DFT results

VGe2W3 (P4/mmm) by HSE → unit-cell volume (6 atoms) 89.15 Å³
Pb5C4Ge (R3m) by DFT-LDA → unit cell volume (hexagonal axes, Z = 3) 576.6 Å³
Cd3Se2Te (P3m1) by bond-order (force field) → unit cell volume 177.3 Å³, number of formula units Z 1
L12 LuGa3 by MACE-MPA-0 (machine-learned potential) → conventional cell volume 74.56 Å³, number of formula units Z 1
BaMg2SbBi (Cm) by PET-OMat-S (machine-learned potential) → cell volume V 341.3 Å³, number of formula units Z 2
NbSiC2 (P63mc) by revPBE → unit cell volume 101.1 Å³, number of atoms in the cell 8
YSc3In4 (I4/mmm) by HSE → volume of the conventional unit cell (16 atoms) 374.3 Å³, volume per atom 23.40 Å³
Nb2SiB (P6_3/mmc) by BEEF-vdW → cell volume 116.3 Å³, number of atoms in the cell 8
SrHfP2 (R-3m) by DFT-LDA → unit cell volume (hexagonal axes, Z = 3) 256.3 Å³, volume per atom 21.36 Å³
SrPt3P (I4mm) by rev-vdW-DF2 → volume of the unit cell (10 atoms) 183.5 Å³, volume per atom 18.35 Å³
Ga2AlSb2As (Imm2) by r²SCAN → cell volume V 321.6 Å³, number of atoms in the cell 12
PbMnI4 (R-3m) by DFT-LDA → volume of the conventional unit cell (hexagonal axes, Z = 3) 625.0 Å³
AgIn5Te8 (C2) by r²SCAN+rVV10 → unit cell volume 978.3 Å³, number of atoms in the cell 28
AsI3 (R-3) by PBE+D3(BJ) → unit-cell volume (hexagonal axes) 868.9 Å³, number of atoms in the cell 24
Hg4Zn4Se3STe4 (Pm) by PET-MAD-S 1.6 (machine-learned potential) → unit cell volume 454.1 Å³, number of formula units Z 1
Tl2BiAsCl8 (Immm) by GGA-PBEsol → unit cell volume (Z = 2) 759.9 Å³